Simulation summary

r2SCAN+rVV10 predicts that SrAu2Bi2 (space group I4/mmm) has a reflectivity for light of wavelength 450 nm of 49 %, a reflectivity for light of wavelength 550 nm of 50 %, a reflectivity for light of wavelength 633 nm of 53 % and a reflectivity for light of wavelength 650 nm of 53 %.

DFT (r2SCAN) predicts that La2PtSn3 (space group Pmm2, No. 25) has a reflectivity for light of wavelength 450 nm of 50 %, a reflectivity for light of wavelength 550 nm of 48 %, a reflectivity for light of wavelength 633 nm of 51 % and a reflectivity for light of wavelength 650 nm of 51 %.

DFT (r2SCAN) predicts that BaMg2Zn6 (space group Immm, No. 71) has a reflectivity for light of wavelength 450 nm of 69 %, a reflectivity for light of wavelength 550 nm of 65 %, a reflectivity for light of wavelength 633 nm of 64 % and a reflectivity for light of wavelength 650 nm of 64 %.

DFT (r2SCAN) predicts that BaPd6Ga12 (space group R-3m, No. 166) has a reflectivity for light of wavelength 450 nm of 66 %, a reflectivity for light of wavelength 550 nm of 61 %, a reflectivity for light of wavelength 633 nm of 63 % and a reflectivity for light of wavelength 650 nm of 64 %.

r2SCAN+rVV10 predicts that Ba5P9 (space group Fdd2, No. 43) has a reflectivity for light of wavelength 450 nm of 32 %, a reflectivity for light of wavelength 550 nm of 31 %, a reflectivity for light of wavelength 633 nm of 27 % and a reflectivity for light of wavelength 650 nm of 27 %.

DFT (r2SCAN) predicts that omega-Fe has a reflectivity for light of wavelength 450 nm of 57 %, a reflectivity for light of wavelength 550 nm of 55 %, a reflectivity for light of wavelength 633 nm of 56 % and a reflectivity for light of wavelength 650 nm of 55 %.

DFT (r2SCAN) predicts that MgAg4Zn2 (space group I4/mmm, No. 139) has a reflectivity for light of wavelength 450 nm of 82 %, a reflectivity for light of wavelength 550 nm of 82 %, a reflectivity for light of wavelength 633 nm of 82 % and a reflectivity for light of wavelength 650 nm of 81 %.

DFT (r2SCAN) gives Sc5HfZn4 (space group P4/mmm, No. 123) a reflectivity for light of wavelength 450 nm of 47 %, a reflectivity for light of wavelength 550 nm of 47 %, a reflectivity for light of wavelength 633 nm of 48 % and a reflectivity for light of wavelength 650 nm of 49 %.